Calculated properties

HISS run on TaVW6S12Se4 (Imm2, #44) (remark: another spin order may be lower) finished: net moment per formula unit = 2.00 μB
r2SCAN+rVV10 run on Pb2Au4O8(O2) (P2/c) finished: net moment per formula unit = 0.00 μB
r2SCAN run on potassium manganese arsenide (KMn4As3) (P4/mmm, #123) finished: net moment per formula unit = 0.00 μB
PBE run on Pb2VO2F5 (P-1) finished: net moment per formula unit = 0.00 μB
r2SCAN run on yttrium scandium nickel silicide (YScNiSi2) (C2/m, #12) finished: net moment per formula unit = 0.62 μB
r2SCAN run on Ti3Re4Si2 (P-6) finished: net moment per formula unit = 0.40 μB
r2SCAN run on intermetallic Fe2Ni6Ga (C2/m, #12) finished: net moment per formula unit = 9.57 μB
r2SCAN+rVV10 run on Li3Pa7P6S10 (P1, #1) finished: net moment per formula unit = 0.00 μB
r2SCAN+rVV10 run on Tl2PuI4Br2 (C2/m, #12) finished: net moment per formula unit = 4.00 μB
PBEsol run on CoPdCu (P-3m1) (remark: another spin order may be lower) finished: net moment per formula unit = 1.97 μB
r2SCAN+rVV10 run on Cs3SeS2 (P31m, #157) finished: net moment per formula unit = 0.00 μB
r2SCAN+U run on Ba2Fe6O11 (R3) finished: net moment per formula unit = 0.00 μB
PBEsol run on L10 NiFe (P4/mmm) finished: net moment per formula unit = 3.20 μB
PBEsol+SOC run on intermetallic MnCu4ZnAl2 (P4/mmm, #123) (remark: another spin order may be lower) finished: net moment per formula unit = 3.16 μB
r2SCAN run on plutonium germanide (PuGe3) (Pm-3m, #221) finished: net moment per formula unit = 0.00 μB
TASK run on MnNiP2S6 (C2, #5) (remark: another spin order may be lower) finished: net moment per formula unit = 3.0 μB